DFT results

AgRh₃ [Pm3̄m] by GGA-PBEsol => highest zone-centre vibration of the computed cell 230.1 cm⁻¹, Drude plasma energy (mean over directions) 6.160 eV, resistivity times mean free path, ρλ (mean over directions) 4.794 10⁻¹⁶ Ω m², energy of mixing from Rh and Ag in the Fm-3m structure 285.4 meV/atom, shear modulus (Hill average) 97.89 GPa, Young's modulus (Hill average) 258.1 GPa
L12 TaRh3 [Pm-3m] by GGA-PBEsol => highest zone-centre vibration of the computed cell 269.3 cm⁻¹, Poisson's ratio (Hill average) 0.255, longitudinal speed of sound in a polycrystal 6.057 km/s, transverse speed of sound in a polycrystal 3.474 km/s, elastic Debye temperature 474.2 K
NaCl-type cesium hydride by GGA-PBEsol => highest zone-centre vibration of the computed cell 489.5 cm⁻¹, Poisson's ratio (Hill average) 0.204, longitudinal speed of sound in a polycrystal 2.363 km/s, transverse speed of sound in a polycrystal 1.440 km/s, elastic Debye temperature 151.3 K
zinc telluride [F4̄3m] by GGA-PBEsol => highest zone-centre vibration of the computed cell 183.9 cm⁻¹
Cd2TeSe [P-4m2] by PBE+D3(BJ) => highest zone-centre vibration of the computed cell 175.2 cm⁻¹, energy of mixing from CdTe and CdSe in the F-43m structure 12.96 meV/atom